Calculated properties

Sc3Fe2Si3 (space group Cmcm), double counting: fixed, kelvin: 600 by PBEsol+DMFT at 600 K with a fixed double counting, paramagnetic => energy gap from paramagnetic DMFT 0.0 eV, effective mass enhancement from dynamical mean-field theory 1.3, γ per formula unit (DMFT) 11.8 mJ/(mol K²), largest long-time local moment (z component, paramagnetic DMFT) 0.4 Bohr magnetons, largest single-axis instantaneous local moment from dynamical mean-field theory 1.80 Bohr magnetons
Y6Co6Ni16Al (space group Fm-3m), j: 0.4, double counting: fixed, kelvin: 600 by PBEsol+DMFT at 600 K with J = 0.4 eV and a fixed double counting, paramagnetic => energy gap from paramagnetic DMFT 0.0 eV, effective mass enhancement from dynamical mean-field theory 1.7, γ per formula unit (DMFT) 87.9 mJ/(mol K²), largest long-time local moment (z component, paramagnetic DMFT) 0.5 Bohr magnetons, largest single-axis instantaneous local moment from dynamical mean-field theory 1.41 Bohr magnetons
MnRhSi (space group Pnma) by PBEsol+DMFT at 600 K with a fixed double counting, paramagnetic => energy gap from paramagnetic DMFT 0.0 eV, largest single-axis instantaneous local moment from dynamical mean-field theory 3.62 Bohr magnetons, largest long-time local moment (z component, paramagnetic DMFT) 3.4 Bohr magnetons
NaMn2O3(OH) (space group P2_1/m), double counting: following, kelvin: 600 by PBEsol+DMFT at 600 K, paramagnetic => energy gap from paramagnetic DMFT 2.3 eV, largest long-time local moment (z component, paramagnetic DMFT) 3.9 Bohr magnetons, largest single-axis instantaneous local moment from dynamical mean-field theory 3.99 Bohr magnetons
VCo5PdPt (space group Amm2), double counting: fixed, kelvin: 600 by PBEsol+DMFT at 600 K with a fixed double counting, paramagnetic => energy gap from paramagnetic DMFT 0.0 eV, effective mass enhancement from dynamical mean-field theory 2.1, γ per formula unit (DMFT) 95.1 mJ/(mol K²), largest long-time local moment (z component, paramagnetic DMFT) 1.0 Bohr magnetons, largest single-axis instantaneous local moment from dynamical mean-field theory 1.91 Bohr magnetons
NaRuO3 (space group Pnna), double counting: following, kelvin: 600 by PBEsol+DMFT at 600 K, paramagnetic => energy gap from paramagnetic DMFT 0.0 eV, effective mass enhancement from dynamical mean-field theory 1.4, γ per formula unit (DMFT) 5.4 mJ/(mol K²), largest long-time local moment (z component, paramagnetic DMFT) 0.5 Bohr magnetons, largest single-axis instantaneous local moment from dynamical mean-field theory 1.78 Bohr magnetons
LuFe4Si2 (space group P4_2/mnm), double counting: fixed, kelvin: 600 by PBEsol+DMFT at 600 K with a fixed double counting, paramagnetic => energy gap from paramagnetic DMFT 0.0 eV, effective mass enhancement from dynamical mean-field theory 1.9, γ per formula unit (DMFT) 55.3 mJ/(mol K²), largest long-time local moment (z component, paramagnetic DMFT) 0.7 Bohr magnetons, largest single-axis instantaneous local moment from dynamical mean-field theory 1.86 Bohr magnetons
Ba2NiIrO6 (space group Fm-3m), double counting: following, kelvin: 600 by PBEsol+DMFT at 600 K, paramagnetic => energy gap from paramagnetic DMFT 0.0 eV, largest long-time local moment (z component, paramagnetic DMFT) 1.8 Bohr magnetons, largest single-axis instantaneous local moment from dynamical mean-field theory 1.87 Bohr magnetons
Ni11Fe4S16 (space group P-3m1), double counting: fixed, kelvin: 600 by PBEsol+DMFT at 600 K with a fixed double counting, paramagnetic => energy gap from paramagnetic DMFT 0.0 eV, largest long-time local moment (z component, paramagnetic DMFT) 2.8 Bohr magnetons, largest single-axis instantaneous local moment from dynamical mean-field theory 3.00 Bohr magnetons
Na2CrMoS4 (space group P3m1), double counting: following, kelvin: 600 by PBEsol+DMFT at 600 K, paramagnetic => energy gap from paramagnetic DMFT 0.6 eV, largest long-time local moment (z component, paramagnetic DMFT) 3.1 Bohr magnetons, largest single-axis instantaneous local moment from dynamical mean-field theory 3.33 Bohr magnetons
Co3Ni2Rh (space group Amm2), double counting: fixed, kelvin: 600 by PBEsol+DMFT at 600 K with a fixed double counting, paramagnetic => energy gap from paramagnetic DMFT 0.0 eV, effective mass enhancement from dynamical mean-field theory 2.2, γ per formula unit (DMFT) 101.8 mJ/(mol K²), largest long-time local moment (z component, paramagnetic DMFT) 1.1 Bohr magnetons, largest single-axis instantaneous local moment from dynamical mean-field theory 1.71 Bohr magnetons
MgCr2S4 (space group Fd-3m), double counting: following, kelvin: 600 by PBEsol+DMFT at 600 K, paramagnetic => energy gap from paramagnetic DMFT 1.6 eV, largest long-time local moment (z component, paramagnetic DMFT) 3.1 Bohr magnetons, largest single-axis instantaneous local moment from dynamical mean-field theory 3.33 Bohr magnetons
Cu2NiO4 (space group Fd-3m), double counting: fixed, kelvin: 600 by PBEsol+DMFT at 600 K with a fixed double counting, paramagnetic => energy gap from paramagnetic DMFT 0.0 eV, effective mass enhancement from dynamical mean-field theory 2.3, γ per formula unit (DMFT) 60.4 mJ/(mol K²), largest long-time local moment (z component, paramagnetic DMFT) 1.2 Bohr magnetons, largest single-axis instantaneous local moment from dynamical mean-field theory 1.70 Bohr magnetons
CoPd2Te2 (space group Ibam) by PBEsol+DMFT at 600 K with a fixed double counting, paramagnetic => energy gap from paramagnetic DMFT 0.0 eV, effective mass enhancement from dynamical mean-field theory 1.2, γ per formula unit (DMFT) 6.1 mJ/(mol K²), largest single-axis instantaneous local moment from dynamical mean-field theory 1.42 Bohr magnetons, largest long-time local moment (z component, paramagnetic DMFT) 0.2 Bohr magnetons
Ni2Pd4CuZn (space group P4/mmm), double counting: fixed, kelvin: 600 by PBEsol+DMFT at 600 K with a fixed double counting, paramagnetic => energy gap from paramagnetic DMFT 0.0 eV, largest long-time local moment (z component, paramagnetic DMFT) 0.8 Bohr magnetons, largest single-axis instantaneous local moment from dynamical mean-field theory 1.05 Bohr magnetons
VFe4Al8 (space group I4/mmm), double counting: fixed, kelvin: 600 by PBEsol+DMFT at 600 K with a fixed double counting, paramagnetic => energy gap from paramagnetic DMFT 0.0 eV, largest long-time local moment (z component, paramagnetic DMFT) 1.7 Bohr magnetons, largest single-axis instantaneous local moment from dynamical mean-field theory 2.52 Bohr magnetons
LaPdO3 (space group R-3c), double counting: following, kelvin: 600 by PBEsol+DMFT at 600 K, paramagnetic => energy gap from paramagnetic DMFT 0.0 eV, effective mass enhancement from dynamical mean-field theory 1.4, γ per formula unit (DMFT) 6.3 mJ/(mol K²), largest long-time local moment (z component, paramagnetic DMFT) 0.2 Bohr magnetons, largest single-axis instantaneous local moment from dynamical mean-field theory 1.18 Bohr magnetons
LiCoSeCl (space group P4/nmm), double counting: following, kelvin: 600 by PBEsol+DMFT at 600 K, paramagnetic => energy gap from paramagnetic DMFT 0.0 eV, effective mass enhancement from dynamical mean-field theory 1.5, γ per formula unit (DMFT) 10.9 mJ/(mol K²), largest long-time local moment (z component, paramagnetic DMFT) 0.4 Bohr magnetons, largest single-axis instantaneous local moment from dynamical mean-field theory 1.58 Bohr magnetons
Co9NiH2 (space group R-3m), double counting: fixed, kelvin: 600 by PBEsol+DMFT at 600 K with a fixed double counting, paramagnetic => energy gap from paramagnetic DMFT 0.0 eV, effective mass enhancement from dynamical mean-field theory 2.1, γ per formula unit (DMFT) 114.4 mJ/(mol K²), largest long-time local moment (z component, paramagnetic DMFT) 0.8 Bohr magnetons, largest single-axis instantaneous local moment from dynamical mean-field theory 1.63 Bohr magnetons
NiTi4S8 (space group C2/m), double counting: fixed, kelvin: 600 by PBEsol+DMFT at 600 K with a fixed double counting, paramagnetic => energy gap from paramagnetic DMFT 0.0 eV, effective mass enhancement from dynamical mean-field theory 1.5, γ per formula unit (DMFT) 11.4 mJ/(mol K²), largest long-time local moment (z component, paramagnetic DMFT) 0.4 Bohr magnetons, largest single-axis instantaneous local moment from dynamical mean-field theory 1.49 Bohr magnetons
YMn3B2 (space group P6/mmm), double counting: fixed, kelvin: 600 by PBEsol+DMFT at 600 K with a fixed double counting, paramagnetic => energy gap from paramagnetic DMFT 0.0 eV, largest long-time local moment (z component, paramagnetic DMFT) 1.9 Bohr magnetons, largest single-axis instantaneous local moment from dynamical mean-field theory 2.54 Bohr magnetons
RuOCl3 (space group P4_2/mnm), double counting: following, kelvin: 600 by PBEsol+DMFT at 600 K, paramagnetic => energy gap from paramagnetic DMFT 0.0 eV, effective mass enhancement from dynamical mean-field theory 1.5, γ per formula unit (DMFT) 12.5 mJ/(mol K²), largest long-time local moment (z component, paramagnetic DMFT) 0.6 Bohr magnetons, largest single-axis instantaneous local moment from dynamical mean-field theory 1.77 Bohr magnetons
Zr3Co5CuSn3 (space group P3m1), double counting: fixed, kelvin: 600 by PBEsol+DMFT at 600 K with a fixed double counting, paramagnetic => energy gap from paramagnetic DMFT 0.0 eV, effective mass enhancement from dynamical mean-field theory 2.2, γ per formula unit (DMFT) 73.7 mJ/(mol K²), largest long-time local moment (z component, paramagnetic DMFT) 0.7 Bohr magnetons, largest single-axis instantaneous local moment from dynamical mean-field theory 1.50 Bohr magnetons
SrFe2N3 (space group Cmc2_1), double counting: following, kelvin: 600 by PBEsol+DMFT at 600 K, paramagnetic => energy gap from paramagnetic DMFT 0.0 eV, largest long-time local moment (z component, paramagnetic DMFT) 3.5 Bohr magnetons, largest single-axis instantaneous local moment from dynamical mean-field theory 3.67 Bohr magnetons
MnInGaO4 (space group R3m), double counting: following, kelvin: 600 by PBEsol+DMFT at 600 K, paramagnetic => energy gap from paramagnetic DMFT 1.7 eV, largest long-time local moment (z component, paramagnetic DMFT) 4.8 Bohr magnetons, largest single-axis instantaneous local moment from dynamical mean-field theory 4.84 Bohr magnetons
K2Co4As2Cl (space group Cmmm), double counting: following, kelvin: 600 by PBEsol+DMFT at 600 K, paramagnetic => energy gap from paramagnetic DMFT 0.0 eV, effective mass enhancement from dynamical mean-field theory 2.0, γ per formula unit (DMFT) 78.0 mJ/(mol K²), largest long-time local moment (z component, paramagnetic DMFT) 0.6 Bohr magnetons, largest single-axis instantaneous local moment from dynamical mean-field theory 1.55 Bohr magnetons
Mn2Fe2SiP (space group P-6), double counting: fixed, kelvin: 600 by PBEsol+DMFT at 600 K with a fixed double counting, paramagnetic => energy gap from paramagnetic DMFT 0.0 eV, largest long-time local moment (z component, paramagnetic DMFT) 2.7 Bohr magnetons, largest single-axis instantaneous local moment from dynamical mean-field theory 3.08 Bohr magnetons
SrCo2AsN (space group Cmcm), double counting: fixed, kelvin: 600 by PBEsol+DMFT at 600 K with a fixed double counting, paramagnetic => energy gap from paramagnetic DMFT 0.0 eV, effective mass enhancement from dynamical mean-field theory 1.6, γ per formula unit (DMFT) 20.4 mJ/(mol K²), largest long-time local moment (z component, paramagnetic DMFT) 0.4 Bohr magnetons, largest single-axis instantaneous local moment from dynamical mean-field theory 1.56 Bohr magnetons
LiNi3C (space group Pm-3m), double counting: fixed, kelvin: 600 by PBEsol+DMFT at 600 K with a fixed double counting, paramagnetic => energy gap from paramagnetic DMFT 0.0 eV, effective mass enhancement from dynamical mean-field theory 1.4, γ per formula unit (DMFT) 30.0 mJ/(mol K²), largest long-time local moment (z component, paramagnetic DMFT) 0.1 Bohr magnetons, largest single-axis instantaneous local moment from dynamical mean-field theory 1.03 Bohr magnetons
Co2Ni3Zn5 (space group P4/mmm), u: 6.8, double counting: fixed, kelvin: 600 by PBEsol+DMFT at 600 K with U = 6.8 eV and a fixed double counting, paramagnetic => energy gap from paramagnetic DMFT 0.0 eV, effective mass enhancement from dynamical mean-field theory 2.3, γ per formula unit (DMFT) 45.1 mJ/(mol K²), largest long-time local moment (z component, paramagnetic DMFT) 0.8 Bohr magnetons, largest single-axis instantaneous local moment from dynamical mean-field theory 1.51 Bohr magnetons
orthorhombic Fe3B (space group Pnma), double counting: fixed, kelvin: 600 by PBEsol+DMFT at 600 K with a fixed double counting, paramagnetic => energy gap from paramagnetic DMFT 0.0 eV, effective mass enhancement from dynamical mean-field theory 2.9, γ per formula unit (DMFT) 65.9 mJ/(mol K²), largest long-time local moment (z component, paramagnetic DMFT) 1.6 Bohr magnetons, largest single-axis instantaneous local moment from dynamical mean-field theory 2.26 Bohr magnetons
Cr5Ga3 (space group I4/mcm), double counting: fixed, kelvin: 600 by PBEsol+DMFT at 600 K with a fixed double counting, paramagnetic => energy gap from paramagnetic DMFT 0.0 eV, effective mass enhancement from dynamical mean-field theory 1.5, γ per formula unit (DMFT) 21.2 mJ/(mol K²), largest long-time local moment (z component, paramagnetic DMFT) 0.5 Bohr magnetons, largest single-axis instantaneous local moment from dynamical mean-field theory 2.17 Bohr magnetons